Simulation summary

A neutral Pd-on-Ag antisite in SrPdAg4 (space group F-43m) (24-atom cell, from the pure elements) was studied in MACE-MPA-0 (machine-learned potential), where its defect formation enthalpy ΔHf equals -0.33 eV.

A neutral O vacancy in In2W3O12 (space group Pbcn) (site 8d at 0.14 0.08 0.9, O-rich) was studied in r2SCAN, where its defect formation enthalpy ΔHf equals 4.79 eV.

Within r2SCAN, the v_{C}^0 defect in AlInV4C2 (space group P-6m2) (32-atom supercell, elemental reference states) is found to have a defect formation enthalpy ΔHf of 2.79 eV.

Within MACE-MPA-0 (machine-learned potential), a neutral W vacancy in NbWCrN3 (space group Cm) (24-atom cell, from the pure elements) is found to have a defect formation enthalpy ΔHf of 1.19 eV.